DFT results

* Ti4MoAu3 in P4/mmm: r2SCAN nearest-neighbour Ti–Mo distance 2.69 Å, nearest-neighbour Ti–Au distance 2.81 Å
* tetragonal SrFe$_{2}$PAs in #107: LAK density of states within about 0.2 eV of the Fermi energy 0.543 states/eV per atom
* cubic InAs (110) covered by cubic La$_{2}$Hf$_{2}$O$_{7}$ (110): r2SCAN+rVV10 with HSE06 band edges valence band discontinuity ΔE$_{v}$ (positive if higher in La$_{2}$Hf$_{2}$O$_{7}$) -2.37 eV, conduction band discontinuity ΔE$_{c}$ (positive if higher in La$_{2}$Hf$_{2}$O$_{7}$) 3.24 eV
* AgAlO2 in P63/mmc: HSE06 computed direct band gap 4.09 eV, computed band gap with SOC 2.83 eV [measured: AgAlO2 (orthorhombic β, Pna21): band gap = 2.95 eV]
* tetragonal FeRh$_{2}$Pd in #123: r2SCAN worst-axis ρ$_{0λ}$ 13.6 ×10⁻¹⁶ Ω m²
* Li8Sb2Te in Immm: r2SCAN shifted to the HSE06 gap computed energy difference ΔE (absorption onset minus band gap) 0.79 eV, direct absorption onset at α = 10 μm⁻¹ 3.09 eV, direct absorption coefficient at 589 nm 0.18 per μm, ideal solar cell efficiency for a 0.5 μm thick absorber with direct absorption only 11.2 %
* Gd2S3-type yttrium(III) oxide, O-site Cl, 4c site (0.03, 0.25, 0.39), most favorable growth conditions for this defect: r2SCAN with HSE06 band edges ΔH$_{f}$ (E$_{F}$ = E$_{VBM}$ + E$_{g}$/2) 0.45 eV
* SrCaB12 in Fm-3m: r2SCAN imaginary dielectric function ε$_{2}$ (interband only) at 0.5 eV 0.00, imaginary dielectric function ε$_{2}$ (interband only) at 0.75 eV 0.00, imaginary dielectric function ε$_{2}$ (interband only) at 1 eV 0.01, imaginary dielectric function ε$_{2}$ (interband only) at 1.25 eV 0.02, imaginary dielectric function ε$_{2}$ (interband only) at 1.5 eV 0.03, imaginary dielectric function ε$_{2}$ (interband only) at 2 eV 0.16
* hexagonal BaNb$_{4}$O$_{11}$ in #182, electrons: HSE06 with spin–orbit coupling maximum PF/τ at 300 K 12 ×10¹⁰ W/(m K² s), maximum PF/τ at 600 K 19 ×10¹⁰ W/(m K² s), maximum PF/τ at 900 K 22 ×10¹⁰ W/(m K² s)
* hexagonal LaRu$_{3}$Ni$_{2}$ in #191: LAK computed energy gap 0.00 eV
* cubic CdS (110) covered by monoclinic Nb$_{2}$Se$_{3}$ (10-1): r2SCAN+rVV10 with HSE06 band edges (remark: this method failed a lab check: a barrier's change between two metals on one substrate) Φ$_{Bn}$ 0.418 eV, Φ$_{Bp}$ 1.69 eV
* orthorhombic Dy$_{11}$Ni$_{4}$In$_{9}$ in #65: r2SCAN avg. Bader vol. (Dy) 18.6 Å^3, avg. Bader vol. (Ni) 20.6 Å^3, avg. Bader vol. (In) 30.2 Å^3